Calculated properties

## Cu1 Rb1 Se2 Zn1 (space group Cmme)
r²SCAN+rVV10 results
selenium 4p occupation number per atom: 5.1
occupied Se 4p band centre relative to the VBM: -2.67 eV

## Co3Sb5As (space group P2/m)
r2SCAN meta-GGA results
arsenic 4s occupation number per atom: 1.7
occupied As 4s band centre relative to E_F: -10.91 eV
arsenic 4p occupation number per atom: 3.5
occupied As 4p band centre relative to E_F: -3.24 eV